We ran r2SCAN+U on ZnMnSi$_2$O$_6$ in #15 and found that its cell volume per atom is 11.5 Å^3/atom.
When CsSr(CO$_3$)$_2$ in #15 is calculated with r2SCAN, the cell volume per atom is 16.8 Å^3/atom.
When AtIBr$_2$ in #36 is calculated with r2SCAN+D3(BJ), the cell volume per atom is 39.9 Å^3/atom.
We ran r2SCAN+D3(BJ)-ATM on Sc$_4$AgAl$_3$ in #139 and found that its cell volume per atom is 19.4 Å^3/atom.